{"compound": "YMoB4", "space_group": "Pbam", "method": "HSE06 with spin–orbit coupling", "undoped Seebeck coefficient with scattering by density of states (600 K) [μV/K]": 64, "undoped Seebeck coefficient with scattering by density of states (900 K) [μV/K]": 82}
{"compound": "Sr2Bi2O2S3", "space_group": "C2/m", "method": "r²SCAN with spin–orbit coupling", "undoped Seebeck coefficient with scattering by density of states (900 K) [μV/K]": 409}